Simulation summary

[r2SCANh] InAsO4 in Cmcm: cell volume V (24 atoms) = 312.0 Å³
[PET-OMat-S (machine-learned potential)] tetragonal Ag₂ZnSiTe₄ in I4̄: unit cell volume = 491.6 Å³, number of formula units Z = 2, volume per atom = 30.72 Å³
[r2SCAN] Cu2HgSnTeSe3 in Cm: conventional cell volume (Z = 2) = 416.4 Å³
[r2SCAN+rVV10] rhombohedral K₄La₃PrS₈ in R3̄m: unit cell volume (hexagonal axes, Z = 3) = 1368 Å³
[HSE06] tetragonal SrZr₄O₉ in P4/n: unit cell volume (Z = 2) = 348.0 Å³
[r2SCAN] Fe3C-type Pt₃Si: volume of the unit cell (Z = 4) = 237.3 Å³, volume per atom = 14.83 Å³
[r2SCAN] orthorhombic SnGe₂Si₂ in Imm2: cell volume = 477.6 Å³, number of atoms in the cell = 20
[r2SCAN] rhombohedral MgYCo₃Cu in R3m: unit cell volume (hexagonal axes) = 263.5 Å³, number of formula units Z = 3, volume per atom = 14.64 Å³
[r2SCAN] orthorhombic PtZn₄ in Cmcm: cell volume = 279.4 Å³, number of atoms in the cell = 20, volume per atom = 13.97 Å³
[r2SCAN+rVV10] rhombohedral Zn₂BiS in R3̄m: cell volume V (hexagonal axes, Z = 3) = 240.4 Å³, volume per atom = 20.03 Å³
[r2SCAN+SOC] epsilon-Au₃In: unit-cell volume = 145.9 Å³, number of atoms in the cell = 8
[PBEsol] orthorhombic Y₂Rh₂In in Immm: unit cell volume (Z = 2) = 206.9 Å³
[r2SCAN+U] CuMn(HF2)2F2 in P21/c: volume of the conventional unit cell (20 atoms) = 235.6 Å³
[PET-OMat-S (machine-learned potential)] hexagonal ScAu₃ in P6₃/mmc: unit cell volume = 148.4 Å³, number of atoms in the cell = 8
[PET-MAD-S 1.6 (machine-learned potential)] Ta2Mo2CN in P2/m: cell volume (Z = 1) = 77.38 Å³
[HISS+SOC] Ba2SrZn in Cmm2: cell volume V = 388.7 Å³, number of formula units Z = 2